First-principles data

CaWO4 (001) [I41/a] on BaO2 (001) [I4/mmm] by r2SCAN+rVV10 => work of separation (WoS) 0.649 J m-2, d_min (film–substrate) 2.72 angstrom, interfacial dipole energy 0.601 eV
Ca2RhGa6 (space group C2/m, #12) by r2SCAN meta-GGA => Fermi-level density of states 0.24 per eV per atom